Simulation summary

monoclinic CaVAs₂O₈ in C2/m; r2SCAN+U; DOS effective mass md* of the conduction band 5.6 m_0; effective density of states at the conduction band edge at 300 K 3.3e+20 per cm³; energy distance to the next-lowest conduction band with the same spin orientation 0.20 eV; effective mass of holes 8.3 m_0; hole density-of-states effective mass 9.2 m_0; effective valence band density of states (300 K) 7e+20 per cm³
triclinic ordered Ge₀.₁₈₇₅Si₀.₈₁₂₅ in P1; r²SCAN; DOS effective mass md* of the conduction band 1.0 m_0; effective density of states at the conduction band edge at 300 K 2.5e+19 per cm³; energy separation to the next conduction band 0.16 eV; effective mass of holes 0.32 m_0; hole density-of-states effective mass 0.98 m_0; effective valence band density of states (300 K) 2.4e+19 per cm³
KCo2PdBr8 in P-1; r2SCAN+U+rVV10; DOS effective mass md* of the conduction band 5.7 m_0; effective density of states at the conduction band edge at 300 K 3.4e+20 per cm³; energy distance to the next-lowest conduction band with the same spin orientation 1.90 eV; absolute energy difference between the majority- and minority-spin conduction band edges 0.19 eV; effective mass of holes 1.9 m_0; hole density-of-states effective mass 1.4 m_0
rhombohedral PaFeCo₂O₆ in R3; r2SCAN+U; DOS effective mass md* of the conduction band 16 m_0; effective density of states at the conduction band edge at 300 K 1.6e+21 per cm³; energy distance to the next-lowest conduction band with the same spin orientation 0.02 eV; absolute energy difference between the majority- and minority-spin conduction band edges 0.59 eV; effective mass of holes 8.1 m_0; hole density-of-states effective mass 10 m_0
triclinic ordered Mg₀.₅Cd₀.₅S in P1; r²SCAN; DOS effective mass md* of the conduction band 0.23 m_0; effective density of states at the conduction band edge at 300 K 2.8e+18 per cm³; energy separation to the next conduction band 1.49 eV; effective mass of holes 1.3 m_0; hole density-of-states effective mass 4.1 m_0; effective valence band density of states (300 K) 2.1e+20 per cm³
tetragonal ordered SnTe₀.₂Se₀.₈ in I4; r2SCAN+rVV10; DOS effective mass md* of the conduction band 1.8 m_0; effective density of states at the conduction band edge at 300 K 5.9e+19 per cm³; energy separation to the next conduction band 0.37 eV; effective mass of holes 0.31 m_0; hole density-of-states effective mass 1.6 m_0; effective valence band density of states (300 K) 5.1e+19 per cm³
monoclinic CdK₂P₂O₇ in C2/c; r²SCAN; DOS effective mass md* of the conduction band 0.52 m_0; effective density of states at the conduction band edge at 300 K 9.5e+18 per cm³; energy separation to the next conduction band 0.68 eV; effective mass of holes 3.6 m_0; hole density-of-states effective mass 3.1 m_0; effective valence band density of states (300 K) 1.3e+20 per cm³
tetragonal Tc₂CaSrO₈ in I4̄; r²SCAN; DOS effective mass md* of the conduction band 2.6 m_0; effective density of states at the conduction band edge at 300 K 1.1e+20 per cm³; energy distance to the next-lowest conduction band with the same spin orientation 0.38 eV; absolute energy difference between the majority- and minority-spin conduction band edges 0.07 eV; effective mass of holes 7.4 m_0; hole density-of-states effective mass 9.8 m_0
monoclinic TcSmBaN₄ in P2₁/m; r²SCAN; DOS effective mass md* of the conduction band 2.5 m_0; effective density of states at the conduction band edge at 300 K 1e+20 per cm³; energy separation to the next conduction band 0.50 eV; effective mass of holes 2.5 m_0; hole density-of-states effective mass 3.9 m_0; effective valence band density of states (300 K) 1.9e+20 per cm³
tetragonal TiPb₂GeO₆ in P4mm; r²SCAN; DOS effective mass md* of the conduction band 1.4 m_0; effective density of states at the conduction band edge at 300 K 4e+19 per cm³; energy separation to the next conduction band 0.48 eV; effective mass of holes 0.63 m_0; hole density-of-states effective mass 1.1 m_0; effective valence band density of states (300 K) 3e+19 per cm³
triclinic C₁₉H₁₈OS in P1̄; r2SCAN+rVV10; DOS effective mass md* of the conduction band 6.5 m_0; effective density of states at the conduction band edge at 300 K 4.2e+20 per cm³; energy separation to the next conduction band 0.01 eV; effective mass of holes 3.9 m_0; hole density-of-states effective mass 4.8 m_0; effective valence band density of states (300 K) 2.6e+20 per cm³
AcNpO4 in C2/c; r²SCAN; DOS effective mass md* of the conduction band 14 m_0; effective density of states at the conduction band edge at 300 K 1.3e+21 per cm³; energy distance to the next-lowest conduction band with the same spin orientation 0.00 eV; absolute energy difference between the majority- and minority-spin conduction band edges 0.44 eV; effective mass of holes 5.3 m_0; hole density-of-states effective mass 5.8 m_0